Calculations on SrMg2Bi2 (space group P-3m1) with BEEF-vdW yield a conventional cell volume of 167.3 Å³ and a number of atoms in the cell of 5. Calculations on Y2Ni4Ge3Si (space group P-4m2) with r2SCAN yield a conventional cell volume of 154.5 Å³ and a number of atoms in the cell of 10. Calculations on Pb3MgO (lead magnesium oxide) (space group Pm-3m) with r2SCAN yield a conventional cell volume of 125.3 Å³ and a number of atoms in the cell of 5. With r2SCAN, we obtain for SrTa2Si4O14 (space group Pc) a conventional cell volume of 596.4 Å³, a number of formula units Z of 2 and a volume per atom of 14.20 Å³. With PBEsol, we obtain for SnHgS2 (space group R-3m) a conventional cell volume (hexagonal axes, Z = 3) of 297.1 Å³. Calculations on BaAg2VS4 (space group I222) with HSE06 yield a conventional cell volume of 384.1 Å³, a number of formula units Z of 2 and a volume per atom of 24.00 Å³. Calculations on CsYS2 (cesium yttrium sulfide) (space group P63/mmc) with PBEsol yield a conventional cell volume (8 atoms) of 223.0 Å³. With PBEsol, we obtain for Ge2MgS2Te (space group P3m1) a conventional cell volume (Z = 1) of 127.9 Å³. With HSE06, we obtain for Sc2YAlN4 (scandium yttrium aluminum nitride) (space group P4mm) a conventional cell volume (8 atoms) of 93.35 Å³ and a volume per atom of 11.67 Å³. Calculations on Cs2TiVF6 (cesium titanium vanadium fluoride) (space group C2/m) with r2SCAN+U yield a conventional cell volume of 375.4 Å³, a number of atoms in the cell of 20 and a volume per atom of 18.77 Å³. Calculations on Cs3Ag3P2 (cesium silver phosphide) (space group P63/mmc) with r2SCAN yield a conventional cell volume of 532.2 Å³, a number of formula units Z of 2 and a volume per atom of 33.26 Å³. Calculations on Hg2Cd5S4Se3 (space group R3m) with r2SCAN yield a conventional cell volume (hexagonal axes, Z = 3) of 1139 Å³. With r2SCAN, we obtain for SnBiAsTe (space group R3m) a conventional cell volume (hexagonal axes, 12 atoms) of 366.5 Å³. Calculations on CuCd2ScTe4 (copper cadmium scandium telluride) (space group I-42m) with PBEsol yield a conventional cell volume of 504.2 Å³ and a number of formula units Z of 2. With PBEsol, we obtain for TaVS5 (space group Pm) a conventional cell volume (Z = 1) of 140.0 Å³. With r2SCAN, we obtain for ordered ScMg0.5Zn0.5 (space group P4/mmm) a conventional cell volume of 83.70 Å³ and a number of atoms in the cell of 4. Calculations on Co2In2SnSb (cobalt indium tin antimonide) (space group Cm) with PBEsol yield a conventional cell volume of 228.5 Å³ and a number of formula units Z of 2. With PET-MAD-S 1.6 (machine-learned potential), we obtain for Ta3Ru (space group Cmcm) a conventional cell volume of 267.5 Å³ and a number of formula units Z of 4. Calculations on Mg2Be3S2Se3 (space group R3m) with PET-OMAD-S (machine-learned potential) yield a conventional cell volume (hexagonal axes) of 571.6 Å³ and a number of atoms in the cell of 30. With MACE-MPA-0 (machine-learned potential), we obtain for Cu4In3 (space group I4/mmm) a conventional cell volume (Z = 2) of 238.6 Å³. With r2SCAN, we obtain for AlN (space group F-43m) a conventional cell volume (8 atoms) of 83.30 Å³. With r2SCAN+rVV10, we obtain for NiPd2Te2 (space group Ibam) a conventional cell volume (20 atoms) of 367.0 Å³. With PBEsol, we obtain for AlB2-type ZrB2 a conventional cell volume of 30.23 Å³, a number of atoms in the cell of 3 and a volume per atom of 10.08 Å³. With r2SCAN, we obtain for Y2PdTe (space group R-3m) a conventional cell volume (hexagonal axes, 12 atoms) of 325.4 Å³. With PBE, we obtain for ZrNbC2 (zirconium niobium carbide) (space group P4/mmm) a conventional cell volume of 48.35 Å³ and a number of formula units Z of 1. Calculations on intermetallic BeZrIrAl (space group P42/mmc) with PBEsol yield a conventional cell volume of 119.6 Å³ and a number of formula units Z of 2. With r2SCAN+rVV10, we obtain for Mg2SnPBr3 (space group P-3m1) a conventional cell volume (Z = 6) of 1040 Å³. Calculations on intermetallic MoCu5 (space group R32) with PET-OMat-S (machine-learned potential) yield a conventional cell volume (hexagonal axes, 18 atoms) of 228.3 Å³. With r2SCAN, we obtain for MgAu8In2 (space group Immm) a conventional cell volume of 415.8 Å³, a number of atoms in the cell of 22 and a volume per atom of 18.90 Å³. With PBEsol, we obtain for intermetallic Nb2Be17 (space group R-3m) a conventional cell volume (hexagonal axes) of 498.2 Å³, a number of atoms in the cell of 57 and a volume per atom of 8.740 Å³. Calculations on intermetallic NbW2Mo5 (space group I4/mmm) with r2SCAN+SOC yield a conventional cell volume (16 atoms) of 255.2 Å³ and a volume per atom of 15.95 Å³. With PBE, we obtain for I (space group Fm-3m) a conventional cell volume of 139.8 Å³, a number of atoms in the cell of 4 and a volume per atom of 34.96 Å³.